Simulation summary

Within PET-OMat-S (machine-learned potential), TiNb6N7 (space group R-3m) is found to have a cell volume V (hexagonal axes, Z = 3) of 455.2 Å³.
orthorhombic CoTbO3 was studied in r²SCAN+U, where its volume of the unit cell (20 atoms) equals 206.0 Å³.
CsF3 (space group Pa-3) was studied in r2SCAN meta-GGA, where its unit cell volume (Z = 4) equals 385.9 Å³ and its volume per atom equals 24.12 Å³.
chalcopyrite MgSiP2 (space group I-42d) was studied in LAK, where its unit cell volume equals 336.3 Å³ and its number of atoms in the cell equals 16.
TaSr2NO3 (space group Immm) was studied in DFT (PBEsol), where its conventional cell volume (14 atoms) equals 203.9 Å³ and its volume per atom equals 14.56 Å³.
Within vdW-DF-cx, YHfTaO6 (space group P-31c) is found to have a cell volume (18 atoms) of 235.2 Å³.
AgCu3I4 (space group P-43m) was studied in DFT (PBEsol), where its volume of the unit cell equals 223.5 Å³, its number of atoms in the cell equals 8 and its volume per atom equals 27.94 Å³.
Within r2SCAN meta-GGA, Zn27Ir18Ru19Mo16 (space group P-4m2) is found to have a cell volume V (Z = 1) of 1126 Å³.
ScGe2TaO6 (space group Fm-3m) was studied in DFT-LDA, where its unit-cell volume equals 491.3 Å³ and its number of formula units Z equals 4.
Within r²SCANh, SnIn2ZnP4 (space group I-42m) is found to have a cell volume V (Z = 2) of 384.6 Å³ and a volume per atom of 24.04 Å³.
Within rev-vdW-DF2, CuTi3 (space group I4/mmm) is found to have a volume of the unit cell (Z = 2) of 122.3 Å³.
TiZr3S8 (space group Amm2) was studied in DFT (PBEsol), where its unit cell volume equals 466.8 Å³ and its number of formula units Z equals 2.
Al4AsSbBi2 (space group P2/m) was studied in PET-MAD-S 1.6 (machine-learned potential), where its unit cell volume equals 187.1 Å³, its number of formula units Z equals 1 and its volume per atom equals 23.38 Å³.
Within r2SCAN meta-GGA, In6Cu2O5Br5 (space group Pmmn) is found to have a unit cell volume (36 atoms) of 777.6 Å³.
olivine-type ScLiSiO4 was studied in r2SCAN meta-GGA, where its unit cell volume equals 298.8 Å³, its number of atoms in the cell equals 28 and its volume per atom equals 10.67 Å³.
CdSnSSe (space group R3m) was studied in DFT (PBEsol), where its unit cell volume (hexagonal axes, 12 atoms) equals 360.3 Å³.
Within r²SCAN+U, InNbF6 (space group R-3) is found to have a unit-cell volume (hexagonal axes, Z = 3) of 453.6 Å³ and a volume per atom of 18.90 Å³.
Within rev-vdW-DF2, scacchite (MnCl2) (space group R-3m) is found to have a cell volume (hexagonal axes, 9 atoms) of 202.3 Å³.
Within SevenNet-0 (machine-learned potential), Cd2SSe (space group Cc) is found to have a unit cell volume of 897.9 Å³ and a number of atoms in the cell of 32.
Mo4RhCr3Cu6O24 (space group P1) was studied in r2SCAN meta-GGA, where its cell volume V equals 417.6 Å³, its number of atoms in the cell equals 38 and its volume per atom equals 10.99 Å³.
Within r2SCAN meta-GGA, Pd2Te (space group P4/nmm) is found to have a cell volume V (6 atoms) of 111.5 Å³.
PtLu2 (space group Pnma) was studied in r2SCAN meta-GGA, where its unit cell volume (Z = 4) equals 277.2 Å³.
Within r²SCAN+rVV10, PHF4 (space group P21/c) is found to have a unit cell volume of 282.5 Å³ and a number of atoms in the cell of 24.
Within DFT (PBEsol), Cu3TeSe3Br (space group R3m) is found to have a cell volume (hexagonal axes) of 546.3 Å³ and a number of atoms in the cell of 24.